DFT results

Q: What does r2SCAN give for the dilute point defect O_B in FeWB in No. 62?
A: The solution energy referenced to the solute chemical potential at saturation is 4.21 eV and the change in volume on solute incorporation is 3.8 Å³ per solute atom.

Task: estimate the r2SCAN result for a dilute Mn solute in L10 PtCo in No. 123 (remark: it replaces Co).
Answer: solution energy referenced to the solute chemical potential at saturation 0.35 eV, change in volume on solute incorporation 3.4 Å³ per solute atom and magnetic moment of the solute atom 3.9 Bohr magnetons

Q: What does r2SCAN give for a dilute Co solute in C11b tungsten disilicide (remark: it replaces W)?
A: The solution energy referenced to the solute chemical potential at saturation is 1.96 eV, the change in volume on solute incorporation is -2.7 Å³ per solute atom and the magnetic moment of the solute atom is 1.4 Bohr magnetons.